{"formula": "ZrNAt", "sg": "Pmmn", "xc": "r2SCAN+rVV10 shifted to the HSE06 gap", "long-wavelength limit of the optical refractive index n∞": 2.58, "ε∞": 6.65, "real part of the complex refractive index at 589 nm": 2.77, "Δn (long-wavelength limit)": 0.317, "Δn(589 nm)": 0.499, "optical absorption edge at 1 μm⁻¹ (direct transitions only) [eV]": 2.06}
{"formula": "Mn3Hf2Si", "sg": "C2/m", "xc": "r²SCAN", "electronic density of states at the Fermi level N(EF) [per eV per atom]": 0.67}
{"formula": "GaMnTlF6", "sg": "P312", "xc": "HSE06", "computed Eg [eV]": 5.0}
{"formula": "SnTi2Sr3O9", "sg": "P-3m1", "case": "-2.4% uniaxial strain parallel to [11-20]", "xc": "r2SCAN+rVV10", "computed Eg [eV]": 3.0}
{"formula": "TeO2", "sg": "Fdd2", "case": "Sb on Te's site", "xc": "HSE06", "remark": "further charges may be stable", "transition level (+/-) above Ev [eV]": 1.25, "transition level (+/-) below Ec [eV]": 3.15}
{"formula": "PtTiZr2S8", "sg": "P2/m", "case": "ε = +3.6% along [010], all other strain components zero", "xc": "r2SCANh", "computed Eg (direct) [eV]": 1.372}
{"formula": "SnFeNbLi", "sg": "F-43m", "xc": "r²SCAN", "shortest Fe–Sn distance [Å]": 2.65, "shortest Li–Nb distance [Å]": 2.65, "shortest Nb–Fe distance [Å]": 2.65}
{"formula": "VCr3Na4O8", "sg": "R-3m", "xc": "r2SCAN+U", "splitting between the top valence band and the next same-spin band [eV]": 0.04}
{"formula": "BaNiAuP", "sg": "P4/nmm", "xc": "r²SCAN", "average QTAIM atomic volume of Ba [Å3]": 26.2, "average QTAIM atomic volume of Ni [Å3]": 12.1, "average QTAIM atomic volume of Au [Å3]": 26.5, "average QTAIM atomic volume of P [Å3]": 22.0}
{"formula": "Mg2Sn(111) grown on Sb2Te3(0001)", "xc": "r2SCAN+rVV10", "ideal work of separation (W_sep) [J/m²]": 0.47, "shortest interatomic distance across the interface [Å]": 2.96}
{"formula": "LaCeAg2O2Se2", "sg": "P4mm", "xc": "r²SCAN", "mean net atomic charge of Ag from Bader analysis [e]": 0.25, "mean net atomic charge of La from Bader analysis [e]": 2.05, "mean net atomic charge of Ce from Bader analysis [e]": 2.03, "mean net atomic charge of O from Bader analysis [e]": -1.34, "mean net atomic charge of Se from Bader analysis [e]": -0.96}
{"formula": "elpasolite-type N2H8NaFeF6", "xc": "r2SCAN+U", "electric field gradient Vzz at Na [×10²¹ V/m²]": 0.00, "electric field gradient Vzz at Fe [×10²¹ V/m²]": 0.00, "electric field gradient Vzz at N [×10²¹ V/m²]": 0.00, "electric field gradient Vzz at H [×10²¹ V/m²]": 3.25, "H quadrupolar asymmetry parameter ηQ": 0.00, "magnitude of the H quadrupole coupling constant [MHz]": 0.225}
{"formula": "Co2CaGeN", "sg": "Cmcm", "xc": "r²SCAN", "magnetic moment [Bohr magnetons per atom]": 0.0}
{"formula": "AgCs2Br7", "sg": "I4/mmm", "xc": "HSE06", "effective mass of electrons [m₀]": 0.38}
{"formula": "CuYbSi", "sg": "P63/mmc", "xc": "r²SCAN", "Im ε_inter at ħω = 3 eV": 2.4, "Im ε_inter at ħω = 5 eV": 8.6}
{"formula": "Pb2Zn3S2Te3", "sg": "R3m", "xc": "r2SCAN+rVV10", "volume per atom [A^3/atom]": 30}
{"formula": "TiNpMnO6", "sg": "P-31c", "xc": "r2SCAN+U", "Mn magnetic moment [Bohr magnetons]": 4.30, "Np magnetic moment [Bohr magnetons]": 1.12, "Ti magnetic moment [Bohr magnetons]": 0.05, "O magnetic moment [Bohr magnetons]": -0.04}
{"formula": "CsAgCl2", "sg": "Cmcm", "xc": "r2SCAN+rVV10", "energy above the convex hull [meV atom⁻¹]": 0.0, "E_coh [eV per atom]": 3.16, "mass per unit volume [g/cm^3]": 4.47}
{"formula": "InSbS3", "sg": "Pnma", "case": "indium antisite on the antimony site", "xc": "r2SCAN+rVV10 with HSE06 band edges", "transition level (2+/0) above Ev [eV]": 0.48, "transition level (2+/0) below Ec [eV]": 1.66, "acceptor ionization energy (0/-) [eV]": 1.71, "acceptor level (0/-) below Ec [eV]": 0.43, "double acceptor level (-/2-) above Ev [eV]": 1.80, "double acceptor level (-/2-) below Ec [eV]": 0.33}
{"formula": "CrGeVO6", "sg": "P42nm", "xc": "r2SCAN+U shifted to the HSE06 gap", "computed excess of the optical onset over the energy gap [eV]": 0.03, "optical absorption edge at 10 μm⁻¹ (direct transitions only) [eV]": 2.31, "α_direct at λ = 589 nm [per μm]": 3.3, "ideal PCE at 0.5 μm absorber thickness (direct transitions only) [%]": 21.0}
{"formula": "yavapaiite-type BaGeP2O8", "case": "barium-site potassium, growth conditions most conducive to defect formation", "xc": "r2SCAN with HSE06 band edges", "remark": "further charges may be stable", "formation energy in the 0 charge state with the Fermi level at the valence band maximum [eV]": 1.27, "formation energy in the -1 charge state with the Fermi level at the valence band maximum [eV]": 2.58}
{"formula": "HfP2O6F2", "sg": "P-3m1", "case": "electrons as charge carriers", "xc": "HSE06 + SOC", "(PF/τ)_max (300 K) [×10¹⁰ W/(m K² s)]": 8.0, "(PF/τ)_max (600 K) [×10¹⁰ W/(m K² s)]": 17, "(PF/τ)_max (900 K) [×10¹⁰ W/(m K² s)]": 25}
{"formula": "chalcopyrite lithium gallium diselenide", "xc": "r2SCAN+D4", "mean electronic dielectric constant ε∞": 5.351, "isotropically averaged refractive index n(λ → ∞)": 2.313, "Δn (ne − no)": 0.082}
{"formula": "HgCs2Po2", "sg": "C2/m", "xc": "PBEsol", "formation energy [eV per atom]": -0.6}
{"formula": "Tl2KRbI8", "sg": "I-4", "xc": "r2SCAN+rVV10", "volume per atom [A^3/atom]": 45}
{"formula": "amorphous Ta2O5", "case": "C on O's site, mean over sites", "xc": "r²SCAN", "remark": "the same calculation in HSE06 failed its lab check; a learned potential made the glass", "double donor level (2+/+) above Ev [eV]": 2.57, "donor level (+/0) above Ev [eV]": 2.56, "acceptor ionization energy (0/-) [eV]": 2.81, "double acceptor level (-/2-) above Ev [eV]": 2.35, "transition level (2+/0) above Ev [eV]": 2.56, "transition level (+/-) above Ev [eV]": 2.69}
{"formula": "Tl3RbO5", "sg": "Pnma", "xc": "r2SCANh", "computed Eg [eV]": 1.1}
{"formula": "6H-ZnS", "sg": "P63mc", "case": "S on Zn's site, site 2a at 0 0 0", "xc": "HSE06", "emission bandwidth at 300 K for hole capture by a center of charge -1 [eV]": 0.58}
{"formula": "LaHICl", "sg": "P63mc", "xc": "r2SCAN+rVV10", "occupied I 5p band center relative to the valence band maximum [eV]": -1.07, "3p orbital population per Cl atom (occupied states)": 5.4, "occupied Cl 3p band center relative to the valence band maximum [eV]": -2.72}
{"formula": "Hg8S6TeSe", "sg": "Pm", "xc": "r²SCAN", "mean separation ⟨d⟩ between selenium and its 4 closest neighbors [Å]": 2.684, "mean separation ⟨d⟩ between tellurium and its 4 closest neighbors [Å]": 2.807}
{"formula": "InNb4B2As", "sg": "P-6m2", "xc": "r²SCAN", "4d orbital population per Nb atom (occupied states)": 4.1, "mean energy of the filled niobium 4d states measured from the Fermi level [eV]": -2.69, "5s orbital population per In atom (occupied states)": 1.1, "mean energy of the filled indium 5s states measured from the Fermi level [eV]": -5.41, "5p orbital population per In atom (occupied states)": 2.1, "mean energy of the filled indium 5p states measured from the Fermi level [eV]": -2.59}
{"formula": "UIBr2", "sg": "Cmcm", "xc": "r2SCAN+rVV10", "electric field gradient Vzz at I [×10²¹ V/m²]": -20.8, "I quadrupolar asymmetry parameter ηQ": 0.42, "magnitude of the I quadrupole coupling constant [MHz]": 346, "highest I NQR frequency [MHz]": 101, "electric field gradient Vzz at Br [×10²¹ V/m²]": -8.44, "Br quadrupolar asymmetry parameter ηQ": 0.56}